{"formula": "Ba-Au-In compound Ba₃Au₂In₃", "sg": "Cmcm", "xc": "r2SCAN", "interband ε2 at 0.5 eV": 58, "interband ε2 at 0.75 eV": 35, "interband ε2 at 1 eV": 28, "interband ε2 at 1.25 eV": 18, "interband ε2 at 1.5 eV": 14, "interband ε2 at 2 eV": 13}
{"formula": "sodium carbide (NaC₄)", "sg": "R3̄m", "xc": "r2SCAN+rVV10", "D_calc [g/cm³]": 1.47, "decomposition energy (negative if stable) [meV/atom]": 38, "energy of cohesion [eV per atom]": 6.36, "electronic density of states at the Fermi level N(EF) [per eV per atom]": 0.23}
{"formula": "Mg-Rh-Ga compound MgRh₂Ga₂", "sg": "P4/mbm", "xc": "r2SCAN", "enthalpy of formation [eV per atom]": -0.65}
{"formula": "Ti-Ni-Al compound TiNiAl₂", "sg": "P3m1", "case": "neutral Oᵢ, supercell size: 36 atoms", "xc": "PBEsol+U", "electronic density of states near the Fermi level (within about 0.4 eV) [states/eV per atom]": 0.609}
{"formula": "thorium manganese silicide (ThMn₂Si₂)", "sg": "I4/mmm", "xc": "r2SCAN", "average Bader volume of Th [Å^3]": 22.1, "average Bader volume of Mn [Å^3]": 13.5, "average Bader volume of Si [Å^3]": 19.6}
{"formula": "rubidium lithium platinum fluoride (RbLiPtF₆)", "sg": "P3̄1c", "xc": "AM05", "remark": "doubtful", "me* [m0]": 6.64}
{"formula": "hafnium titanium nitride (Hf₃TiN)", "sg": "C2/m", "xc": "r2SCAN", "⟨q_Bader⟩(Hf) [e]": 0.39, "⟨q_Bader⟩(Ti) [e]": 0.83, "⟨q_Bader⟩(N) [e]": -1.98}
{"formula": "scandium thallium boride (Sc₂TlB₃)", "sg": "P6̄m2", "xc": "r2SCAN", "D_calc [g/cm³]": 6.67, "energy of cohesion [eV per atom]": 5.46, "electronic density of states at the Fermi level N(EF) [per eV per atom]": 0.471}
{"formula": "C₇HClKNO₄", "sg": "P2₁/c", "xc": "r2SCAN+rVV10 shifted to the HSE06 gap", "computed absorption onset energy minus bandgap [eV]": 0.06, "photon energy hν at the 10 per micron onset of direct absorption [eV]": 2.66, "α_direct at λ = 589 nm [per μm]": 0.00, "photovoltaic efficiency limit of a 0.5 μm film from direct optical transitions [%]": 10.6}
{"formula": "orthorhombic copper germanate", "sg": "Pmma", "case": "Pt_Ge, 1-in-8 replacement", "xc": "PBEsol+DMFT", "remark": "not the ground state", "max. long-lived d moment (PM state) [μ_B]": 0.865, "maximum equal-time d-shell moment [μ_B]": 0.944}
{"formula": "tin molybdenum oxide (SnMoO₄)", "sg": "I4₁md", "xc": "HSE06", "maximum hole effective mass over all directions [m0]": 4.1, "hole density-of-states effective mass [m0]": 2.1, "VB effective density of states at 300 K [cm^-3]": 7.7e+19}
{"formula": "tantalum ruthenium arsenide (TaRuAs)", "sg": "F4̄3m", "xc": "r2SCAN with spin–orbit coupling", "remark": "The undoped crystal's own electrons and holes change the coefficient by 10 μV/K or more up to 10¹⁹ per cm³ at 900 K, and the second set's often at heavier doping and lower temperature too. Those values hang on the gap, and on giving electrons and holes the same relaxation time. r2SCAN usually makes a gap too narrow. HSE06 gives these bands a gap of 1.32 eV", "intrinsic electrical conductivity divided by the relaxation time at 600 K [×10¹⁸ per Ω m s]": 0.0029, "intrinsic electrical conductivity divided by the relaxation time at 900 K [×10¹⁸ per Ω m s]": 0.091}
{"formula": "Ta-V-Ru compound TaVRu", "sg": "P4/nmm", "xc": "r2SCAN", "reflectivity for light of wavelength 450 nm [%]": 58, "reflectivity for light of wavelength 550 nm [%]": 59, "reflectivity for light of wavelength 633 nm [%]": 58, "reflectivity for light of wavelength 650 nm [%]": 58}
{"formula": "Mg₃H₄Si₂O₉", "sg": "P31m", "case": "two-dimensional crystal, 2 layers thick", "xc": "LDA", "cleavage energy [J m⁻²]": 1.24}
{"formula": "B3 aluminum antimonide", "case": "neutral Va_Al, in the aluminum-rich limit", "xc": "r2SCAN+rVV10", "energy of formation with atoms fixed at their unrelaxed positions [eV]": 3.44, "net magnetic moment change Δμ [μ_B]": 1.1}
{"formula": "Ba-Pt-Ga compound Ba₃Pt₄Ga₄", "sg": "Cmcm", "xc": "r2SCAN", "average Bader volume of Ba [Å^3]": 27.2, "average Bader volume of Pt [Å^3]": 29.8, "average Bader volume of Ga [Å^3]": 15.5}
{"formula": "silver orthovanadate(111̄) surface", "sg": "C2/c", "case": "terminated by half a plane of Ag, with O beneath, from the bulk band edges", "xc": "HSE06", "CBM depth below vacuum [eV]": 4.19}
{"formula": "ZnC8O4F4·4H2O", "sg": "P-1", "case": "electrons", "xc": "r2SCAN with spin–orbit coupling", "remark": "The electrons are so heavy that they may hop rather than move in bands, which the calculation assumes", "thermoelectric power (TEP) at 900 K with doping of 1e+18 per cubic centimetre [μV/K]": -747, "thermoelectric power (TEP) at 900 K with doping of 1e+19 per cubic centimetre [μV/K]": -549, "thermoelectric power (TEP) at 900 K with doping of 1e+20 per cubic centimetre [μV/K]": -349, "thermoelectric power (TEP) at 900 K with doping of 1e+21 per cubic centimetre [μV/K]": -142}
{"formula": "SrInAsO(101̄0) surface", "sg": "P6₃mc", "case": "terminated by half a plane of In₂O₂, with SrAs beneath, from the bulk band edges", "xc": "r2SCAN", "VBM depth below vacuum [eV]": 4.10}
{"formula": "Cu₄P₃S₄", "sg": "P1̄", "xc": "LAK", "remark": "doubtful: it includes the strain energy of another functional's geometry", "enthalpy of formation [eV per atom]": -0.33}
{"formula": "indium ruthenium oxide (InRuO₄)", "sg": "P2₁/c", "case": "T/K = 600", "xc": "r2SCAN", "lattice thermal conductivity [W/mK]": 5.6, "isotopically pure κph [W/mK]": 5.6, "polycrystalline lattice thermal conductivity (100 nm grain size) [W/mK]": 4.2, "thermal diffusivity due to phonons [mm²/s]": 1.7, "ρc_v [MJ/(m³ K)]": 3.27, "anharmonic linewidth/frequency (heat-capacity-weighted, %)": 3.6}
{"formula": "Ba2CdB6O12", "sg": "R-3", "xc": "r2SCAN", "electric field gradient (EFG) Vzz at barium nuclei [×10²¹ V/m²]": 9.22, "asymmetry parameter η of the Ba EFG tensor": 0.00, "magnitude of CQ(Ba) [MHz]": 52.6, "highest NQR transition frequency for Ba [MHz]": 26.3, "electric field gradient (EFG) Vzz at cadmium nuclei [×10²¹ V/m²]": -4.87, "asymmetry parameter η of the Cd EFG tensor": 0.00}
{"formula": "Mn-V-Cr compound MnV₅Cr₂", "sg": "I4/mmm", "xc": "r2SCAN+rVV10", "computed band gap Eg [eV]": 0.00}
{"formula": "barium tin niobium oxide (Ba₆SnNb₄O₁₈)", "sg": "R3̄m", "case": "Sn_Ba, 6c (0, 0, 0.09)", "xc": "r2SCAN with HSE06 band edges", "remark": "further charges may be stable", "(2+/0) transition level above the valence band [eV]": 1.86, "(2+/0) transition level below the conduction band [eV]": 2.90}